{"compound": "CuBa4", "space_group": "No. 221", "method": "vdW-DF-C09", "unit cell volume (Z = 1) [Å³]": 229.7}